compound & space group & system & functional & remark & electron work function [eV] & observed \\
\hline
(10-10) hcp nickel surface & P63/mmc & outermost layer Ni, subsurface Ni & r2SCAN & - & 4.73 & Ni (A1 (fcc), Fm-3m): work function = 5.01 eV (photoelectric emission) \\
L12 NbZn3 & Pm-3m & (221) surface & r2SCAN+rVV10 & - & 4.12 & - \\
(103) BaCu3AuTe2 surface & P21/m & - & r2SCAN & - & 3.76 & - \\
(11-20) FeCoPt surface & P-6m2 & 6.1 Å thick film & PBEsol & - & 5.04 & - \\
FeCo4Ge & - & (100) slab, thickness: approx. 15 Å, indexing: ordered cell, substitution: Ir for outermost Co & HISS & doubtful: the cells may be in different spin or electronic states, so their differences needn't come from the stated change & 5.11 & - \\
(010) MoNiP surface & Pnma & 10.9 Å thick film & PBEsol & - & 4.72 & - \\
(110) In2SbSe surface & P4/mmm & 5.9 Å thick film & PBEsol & doubtful & 4.74 & - \\
CaAg10Zn2 & Fmmm & (100) surface & r2SCAN & - & 4.04 & - \\
(10-10) Ta2AuAl3 surface & P63/mmc & - & r2SCAN & - & 4.60 & - \\
(100) Lu2RhAl4Si2 surface & I4/mmm & - & r2SCAN & - & 4.08 & - \\
(001) MnGaSe3 surface & Pnma & outermost layer Se, subsurface Se and Mn & r2SCAN & - & 5.27 & - \\
(112) Rh2CoSn surface & I4/mmm & outermost layer Rh2CoSn, subsurface Rh2CoSn & r2SCAN & - & 4.72 & - \\
HfPd2In & - & (110) slab, t ≈ 10 Å, outermost In atoms replaced with Sn & HSE06 & - & 4.27 & - \\
(001) HfNbSn surface & I4/mmm & - & r2SCAN & - & 3.76 & - \\
(100) Sr3Hg2 surface & P4/mbm & outermost layer Sr, subsurface Hg & r2SCAN & - & 2.53 & - \\
Hf5Ru4Ni & P4/mmm & (110) surface, 6.8 Å film & r2SCAN+rVV10 & - & 4.44 & - \\